First-principles data

| crystal | symmetry | method | remark | result |
|---|---|---|---|---|
| MnNbAs2 | P-3m1 | LDA | another spin order may be lower | net magnetic moment 2.03 μB per formula unit |
| Mo3S4 | R-3 | r2SCAN | - | net magnetic moment 0.00 μB per formula unit |
| BaZn2 | Imma | PBEsol | - | net magnetic moment 0.00 μB per formula unit |
| MgGa2SnN4 | Pmn2_1 | r2SCAN | - | total spin moment 0.00 μB/formula unit |
| WMnO4 | Cmmm | revPBE | another spin order may be lower | total magnetic moment per formula unit 4.37 Bohr magnetons |
| Tl2HgPuS4 | P2/m | r²SCAN+rVV10 | - | total magnetic moment per formula unit 0.00 Bohr magnetons |
| PuCl3 | P63/m | SOGGA | - | magnetic moment 5.0 μB per formula unit |
| FeNbO4 | C2/m | PBE | - | net moment 0.00 μB/formula unit |
| Cd4(BH4)I7 | P3m1 | r²SCAN+rVV10 | - | net magnetic moment 0.00 μB per formula unit |
| LaBiZnO4 | P-1 | r²SCAN+rVV10 | - | total magnetic moment 0.00 μB per formula unit |
| Pd17In4Se4 | I4/m | r2SCAN | - | magnetic moment per formula unit 0.00 μB |
| MnFe11Ir4 | Pm-3m | r²SCAN+rVV10 | another spin order may be lower | magnetic moment 39.04 μB per formula unit |
| Fr2YAcS4 | P-3m1 | r2SCAN | - | net magnetic moment 0.00 μB/formula unit |
| CrMoF6 | R-3 | HSE06 | other calculations of this phase find no net moment | total spin moment 6.0 μB per formula unit |
| Co4P6N12S | I-43m | HSE06 | not the ground state | total magnetic moment 12.00 μB per formula unit |
| TlY2O2 | I4/mmm | r2SCAN | - | net moment per formula unit 0.00 μB |
| Nd2PmPa3O12 | Fddd | r2SCAN | 4f moments left out | magnetic moment 0.00 μB/formula unit |
| RhCo | P-6m2 | LDA (VWN) | - | magnetic moment per formula unit 2.18 μB |
| LiBa2Sn | Pnma | r2SCAN | - | total spin moment per formula unit 0.00 μB |
| MnBi | P6_3/mmc | LDA | - | total spin moment 3.06 μB/formula unit |
| CuAuSn | I4/mmm | PBEsol | - | net moment per formula unit 0.00 μB |
| Fe3Co3Ni2 | Fmmm | r2SCAN | doubtful: it relaxed to a cell whose proportions differ from the given one's by over 8%; another spin order may be lower | net magnetic moment 15.93 μB per formula unit |
| Cu5Ge2 | R-3m | r2SCAN | - | total magnetic moment 0.00 μB/formula unit |
| Mn3B4 | Immm | r²SCAN+D4 | - | total magnetic moment per formula unit 6.97 Bohr magnetons |